- monoclinic Tl3YU2Te6 (C2/m, monoclinic): r²SCAN+rVV10 E_hull 3 meV per atom, atomization energy per atom 4.17 eV per atom, theoretical density 7.63 g/cm^3, ΔEf with SOC -0.915 eV per atom
- monoclinic ScHf5C6 (C2/m, monoclinic), (010) surface plane, 9.8 Å slab: r2SCAN near-Fermi-level density of states (DOS, window half-width ≈ 0.2 eV) 0.349 states/eV per atom
- Na2BiAsSe4 (P2/m): r²SCAN+rVV10 shifted to the HSE06 gap RI (long-wavelength limit) 3.40, ε_inf 11.6, refractive index at a wavelength of 589 nm 4.41, long-wavelength birefringence 0.436, double refraction for 589 nm light 1.347, direct-transition absorption onset at α = 1 × 10⁴ cm⁻¹ 1.80 eV
- Ta2Se/1L-PtS2 contact: r²SCAN+rVV10 with HSE06 band edges (remark: this method failed a lab check: a barrier's change between two contacts, against spectra) electron Schottky barrier 0.449 eV, hole Schottky barrier 2.20 eV
- monoclinic AgInGa4Te8 (C2, monoclinic): r²SCAN+rVV10 centroid of the Ag-projected phonon DOS 85 cm^-1, centroid of the In-projected phonon DOS 115 cm^-1, centroid of the Ga-projected phonon DOS 159 cm^-1, centroid of the Te-projected phonon DOS 106 cm^-1
- orthorhombic NaGaO2 (Pna2_1, orthorhombic): r2SCAN bulk modulus 82 GPa
- SrMg2As2 (P-3m1): r²SCAN+rVV10 and r²SCAN Fröhlich coupling constant α for electrons 0.913, conduction-band polaron binding energy 27 meV, electron effective mass including polaronic renormalisation 0.47 m_e, Fröhlich electron-phonon coupling parameter for holes 0.944, Eb (hole polaron) 28 meV, hole polaron effective mass 0.74 m_e
- SrCrF6 (R-3m), (11-20) surface, 7.1 Å film: MACE-MPA-0 (machine-learned potential) specific surface energy 0.00 J m⁻²
- monoclinic Rb3KCu2Sb2 (Pm, monoclinic): r²SCAN+rVV10 shifted to the HSE06 gap refractive index at 589 nm in a direction 31° from the a axis 2.64, n(589 nm) at 49° from c 3.15, refractive index for 589 nm light polarised parallel to the b-axis 3.17
- tetragonal BaYMg2 (P4/mmm, tetragonal): r2SCAN electric field gradient Vzz at Mg -0.13 ×10²¹ V/m², asymmetry parameter of the electric field gradient at Mg 0.00, magnitude of the Mg quadrupole coupling constant 0.636 MHz, maximum magnesium nuclear quadrupole resonance (NQR) frequency 0.191 MHz
- orthorhombic Ca2Si (Pnma): r²SCAN with spin–orbit coupling (remark: The undoped crystal's own electrons and holes change the coefficient by 10 μV/K or more up to 10¹⁸ per cm³ at 600 K and up to 10¹⁹ at 900 K, and the second set's often at heavier doping and lower temperature too. Those values, of which some even have their sign reversed, hang on the gap, and on giving electrons and holes the same relaxation time. r2SCAN usually makes a gap too narrow. HSE06 gives these bands a gap of 0.71 eV) undoped electrical conductivity over relaxation time at 300 K 5.2e-05 ×10¹⁸ per Ω m s, undoped electrical conductivity over relaxation time at 600 K 0.025 ×10¹⁸ per Ω m s, undoped electrical conductivity over relaxation time at 900 K 0.27 ×10¹⁸ per Ω m s
- monoclinic Li2CuCdF6 (C2/c, monoclinic): r²SCAN+U magnetic moment per atom 0.10 μB per atom
- Ga2AsP (100) [zincblende (110)]/ZnGeP2 (110) interface: r²SCAN+rVV10 with HSE06 band edges (remark: not checked against measurements) band offset VBM(Ga2AsP) − VBM(ZnGeP2) 0.23 eV, band offset CBM(Ga2AsP) − CBM(ZnGeP2) 0.12 eV
- monoclinic Rb3Sm2YTe6 (C2/m, monoclinic): r²SCAN+rVV10 shifted to the HSE06 gap (remark: 4f levels left out) calculated E_onset − Eg 0.86 eV, direct-transition absorption onset at α = 10 × 10⁴ cm⁻¹ 2.88 eV, absorption coefficient at 589 nm from direct transitions 0.00 per μm, ideal PCE at 0.5 μm absorber thickness (direct transitions only) 4.8 %
- Sc(NH3)Br3 (P-1): r²SCAN+rVV10 elastic tensor component C11 28.4 GPa, elastic tensor component C12 5.9 GPa, elastic tensor component C13 8.5 GPa, elastic tensor component C22 28.5 GPa, elastic tensor component C23 9.8 GPa, elastic tensor component C33 29.0 GPa
- orthorhombic ordered Hf0.5Zr0.5Cr2 (F222, orthorhombic): r2SCAN elastic tensor component C44 70.1 GPa, elastic tensor component C55 66.9 GPa, elastic tensor component C66 53.5 GPa
- tetragonal TiV2AuN (P4/mmm, tetragonal): r2SCAN size of the spin moment per vanadium atom with spin-orbit interaction included 1.26 μ_B
- triclinic C26H30N8O6S2 (P-1, triclinic): r²SCAN+rVV10 shifted to the HSE06 gap calculated E_onset − Eg 0.04 eV, direct-transition absorption onset at α = 10 × 10⁴ cm⁻¹ 3.30 eV, absorption coefficient at 589 nm from direct transitions 0.00 per μm, ideal PCE at 0.5 μm absorber thickness (direct transitions only) 3.8 %
- InGaSb2 (100) [zincblende (110)]/HgF2 (110) interface: r²SCAN+rVV10 with HSE06 band edges band offset VBM(InGaSb2) − VBM(HgF2) 2.82 eV, band offset CBM(InGaSb2) − CBM(HgF2) 0.45 eV
- Ti3Mn2Si3 (Cmcm): r2SCAN resistivity–mean free path product along the worst axis 40.8 ×10⁻¹⁶ Ω m²
- monoclinic Cr2NiIr2 (C2/m, monoclinic): r2SCAN magnetic moment per atom 0.00 μB per atom
- rhombohedral CrAlH6 (R-3, rhombohedral): r2SCAN lowest zone-centre optic mode frequency (negative when imaginary) 278.6 cm^-1
- defect chalcopyrite ZnGa2Te4 (I-4, tetragonal): r²SCAN with spin–orbit coupling undoped electrical conductivity over relaxation time at 600 K 6.1e-05 ×10¹⁸ per Ω m s, undoped electrical conductivity over relaxation time at 900 K 0.0055 ×10¹⁸ per Ω m s
- Ir2Zn11 (I-43m): r2SCAN plasma frequency 4.03 eV, RMS Fermi velocity 5.68 ×10⁵ m/s, product of electrical resistivity ρ and carrier mean free path λ 18.0 ×10⁻¹⁶ Ω m²
- Sr2CaWO6 (P21/c): r2SCAN κph,a (300 K, r2SCAN BTE) 2.68 W/mK, BTE-calculated b-direction phonon thermal conductivity κph at 300 K in r2SCAN 2.48 W/mK, κL along c at 300 K (r2SCAN-BTE) 2.76 W/mK, thermal-conductivity-weighted median phonon mean free path at 300 K from r2SCAN BTE calculations 28.0 nm, average LTC at 300 K excluding isotope scattering, from r2SCAN Boltzmann transport calculations 2.70 W/mK, proportion of heat-carrying phonon scattering due to four-phonon interactions in an r2SCAN BTE calculation at 300 K 10.7 %
- Ca2AuSb (Fm-3m), Sn on Sb's site, in the growth that favours it most: r²SCAN+rVV10 with HSE06 band edges E_form at the VBM (q = 0) 0.24 eV, E_form at the VBM (q = -1) 0.24 eV
- monoclinic Y3Au8Al3 (C2/m, monoclinic): r2SCAN Re(ε) at 633 nm -10, ε″(633 nm) 14
- Mo2N (001) on top of OsAs2 (101): r²SCAN+rVV10 shortest film–substrate distance 2.49 Å, interface dipole potential step ΔV -1.17 eV
- tetragonal MoSi (P4/nmm, tetragonal): r2SCAN σ_abs/V for a small spherical nanoparticle in water at λ = 400–700 nm 9.9 μm²/μm³, σ_abs/V for a small spherical nanoparticle in water at λ = 700–1350 nm 4.0 μm²/μm³
- rhombohedral Cs2LiRh3F12 (R-3m, rhombohedral): r2SCAN K/μ 1.93, speed of longitudinal sound waves 4.10 km s⁻¹, transverse acoustic velocity 2.27 km s⁻¹, average sound velocity 2.53 km s⁻¹, Debye temperature θD 302 K, minimum phonon thermal conductivity 0.77 W/mK
- trigonal RbSb(AsO4)2 (P-3, trigonal): r2SCAN Rb 4p electron count per atom (filled states) 6.0, Rb 4p-band center vs. VBM (occupied states) -7.65 eV, Sb 5s electron count per atom (filled states) 0.7, Sb 5s-band center vs. VBM (occupied states) -9.13 eV, Sb 5p electron count per atom (filled states) 1.1, Sb 5p-band center vs. VBM (occupied states) -5.81 eV
- Ti3TeO8 (P1): r2SCAN (remark: signs depend on the cell's orientation) r22 (electronic contribution) 2.00 pm/V, r42 (electronic contribution) -1.09 pm/V, r31 (electronic contribution) -0.96 pm/V, r11 (electronic contribution) -0.22 pm/V, r41 (electronic contribution) -0.33 pm/V, r51 (electronic contribution) 0.82 pm/V